Calculated properties

BEEF-vdW gives Pb$_{2}$CaNBi (P4/mmm, tetragonal) a volume of the unit cell of 133.1 Å³ and a number of atoms in the cell of 5.
r2SCAN meta-GGA gives Sc5Ru6Sb (Immm) a cell volume (Z = 2) of 389.5 Å³ and a volume per atom of 16.23 Å³.
PET-OMat-S (machine-learned potential) gives MgCu2ZrTe4 (I-42m) a conventional cell volume of 489.0 Å³ and a number of formula units Z of 2.
rigid-ion Morse (force field) predicts that low cristobalite (SiO$_{2}$) has a conventional cell volume of 159.4 Å³, a number of atoms in the cell of 12 and a volume per atom of 13.28 Å³.
HSE06 hybrid DFT gives V$_{3}$Cu$_{2}$ (I4/mmm, tetragonal) a unit cell volume (Z = 2) of 125.5 Å³ and a volume per atom of 12.55 Å³.
r2SCAN meta-GGA gives CuTa$_{2}$O$_{6}$ (Immm, orthorhombic) a unit cell volume (36 atoms) of 425.5 Å³.
PW91 gives GeCSi$_{2}$O$_{8}$ (C2, monoclinic) a unit cell volume of 282.2 Å³ and a number of atoms in the cell of 24.
DFT (PBEsol) predicts that Mg$_{2}$HfPt$_{3}$ (P-3m1, trigonal) has a volume of the conventional unit cell (Z = 2) of 197.2 Å³ and a volume per atom of 16.43 Å³.
RPBE gives Dy$_{2}$O$_{3}$ (Ia-3, cubic) a unit cell volume of 1246 Å³ and a number of atoms in the cell of 80.
PET-OMat-S (machine-learned potential) gives IrRhNi4Al6 (I4mm) a conventional cell volume (24 atoms) of 304.2 Å³.
r2SCAN meta-GGA gives B31 NiSi a cell volume V of 95.18 Å³ and a number of formula units Z of 4.
vdW-DF2 predicts that Ba2CuTeO6 (C2/m) (remark: it relaxed far from the starting structure) has a cell volume V (40 atoms) of 640.8 Å³.